Simulation summary

A missing bromine atom in Ba(OH)Br in Pnma, #62 was studied in DD-RSH-CAM, where its (+1/0) defect level above the top of the valence band equals 5.77 eV, its donor ionization energy (+1/0) equals 1.77 eV, its acceptor ionization energy (0/−1) equals 6.62 eV and its (0/−1) defect level below the bottom of the conduction band equals 0.92 eV.
Within EV93, CH4N2Se in Pmc21, #26 (shear strain of +5.4% between the [100] and [001] directions) is found to have a hole effective mass (harmonic mean over directions) of 1.335 m0.